Computed values

When Hg3BeS4 in Amm2 is calculated with mBEEF, the unit cell volume is 365.3 Å³ and the number of formula units Z is 2.

When OsMoNb2 in Fm-3m is calculated with DFT (r2SCAN), the unit cell volume (16 atoms) is 260.5 Å³ and the volume per atom is 16.28 Å³.